AlLaLiGe2 (No. 119) was studied in r2SCAN, where its total magnetic moment per formula unit equals 0.00 μB.
Within r2SCAN, 2H delafossite cuprous ferrite is found to have a total magnetic moment per formula unit of 0.00 μB.
Zn3NF3 (Pm-3m) was studied in r2SCAN, where its total magnetic moment per formula unit equals 0.00 μB.
GaPtNi6 (No. 187) was studied in r2SCAN, where its total magnetic moment per formula unit equals 3.72 μB.
PdMnO4 (No. 14) was studied in PBEsol, where its total magnetic moment per formula unit equals 0.00 μB.
Within r2SCAN+rVV10, ZnCaBaP2 (No. 36) is found to have a total magnetic moment per formula unit of 0.00 μB.
silver hexacyanocobaltate (No. 162) was studied in r2SCAN, where its total magnetic moment per formula unit equals 0.00 μB.
AlZnMn6C2 (No. 123) was studied in PBEsol (remark: another spin order may be lower), where its total magnetic moment per formula unit equals 9.43 μB.